DFT results

A nearest-neighbor In<sub>Ga</sub>–Si<sub>As</sub> pair in zinc-blende GaAs was studied in HSE (remark: In_Ga–Si_As(0) may not be converged; shallow levels aren't counted), where its highest stable q equals 0 e.